We ran r2SCAN on Ba2RuTaO6 (space group Fm-3m) and found that its volume of the unit cell is 534.8 Å³ and its number of formula units Z is 4.

We ran r2SCAN on Sm2GaSbO7 (space group Imma) and found that its volume of the unit cell is 550.9 Å³, its number of formula units Z is 4 and its volume per atom is 12.52 Å³.

We ran r²SCAN+rVV10 on Fe4GeTe2 (space group R-3m) and found that its cell volume (hexagonal axes, Z = 3) is 406.4 Å³.

We ran LDA on Al5N4As (space group R-3m) and found that its cell volume V (hexagonal axes) is 302.2 Å³ and its number of atoms in the cell is 30.

We ran MACE-MPA-0 (machine-learned potential) on InGaSbAs (space group P3m1) and found that its unit-cell volume is 120.7 Å³, its number of atoms in the cell is 4 and its volume per atom is 30.18 Å³.

When Ba2HfMoO6 (barium hafnium molybdenum oxide) (space group Fm-3m) is calculated with LDA, the conventional cell volume is 532.2 Å³, the number of atoms in the cell is 40 and the volume per atom is 13.30 Å³.

When SrIrO3 (strontium iridium oxide) (space group P63mc) is calculated with r2SCAN, the unit-cell volume is 140.2 Å³ and the number of formula units Z is 2.

When Ni2HfSi (nickel hafnium silicide) (space group P63/mmc) is calculated with r2SCAN, the volume of the conventional unit cell is 107.6 Å³ and the number of formula units Z is 2.

We ran BLYP on Y5Sn3 intermetallic (space group P63/mcm) and found that its conventional cell volume is 477.1 Å³ and its number of atoms in the cell is 16.

We ran MS-PBEl on InGa5P6 (indium gallium phosphide) (space group R3) and found that its volume of the unit cell (hexagonal axes, Z = 3) is 773.0 Å³.

When SrBC3N3 (space group R-3c) is calculated with r2SCAN, the volume of the conventional unit cell (hexagonal axes, Z = 6) is 682.6 Å³.

We ran PET-OMAD-S (machine-learned potential) on PbZn3S4 (lead zinc sulfide) (space group R3m) and found that its cell volume (hexagonal axes) is 529.9 Å³ and its number of atoms in the cell is 24.